First-principles data

We ran HSE06 on Sc4Zr2Bi2ON (I4/mmm) and found that its cell volume V (Z = 2) is 365.2 Å³.

We ran SevenNet-0 (machine-learned potential) on CaMgAu4 (F-43m) and found that its cell volume V (24 atoms) is 499.6 Å³.

When MgCd7Ga (Fmm2) is calculated with r2SCAN, the cell volume V (Z = 4) is 760.4 Å³ and the volume per atom is 21.12 Å³.

We ran r2SCAN on TaMnP (P6̄2m) and found that its cell volume V (Z = 3) is 119.7 Å³.